{"compound": "HfZr2TiN4", "space_group": "Cmmm, no. 65", "method": "optB88-vdW", "cell volume V [Å³]": 183.0, "number of formula units Z": 2, "volume per atom [Å³]": 11.44}
{"compound": "CaZrBi", "space_group": "I4/mmm, no. 139", "method": "r2SCAN+rVV10", "cell volume V [Å³]": 332.4, "number of atoms in the cell": 12, "volume per atom [Å³]": 27.70}
{"compound": "KSe", "space_group": "Immm, no. 71", "method": "r2SCAN meta-GGA", "cell volume V [Å³]": 295.8, "number of atoms in the cell": 8}
{"compound": "BaPb2Ti3O9", "space_group": "Cmmm, no. 65", "method": "MACE-MPA-0 (machine-learned potential)", "cell volume V [Å³]": 382.6, "number of formula units Z": 2}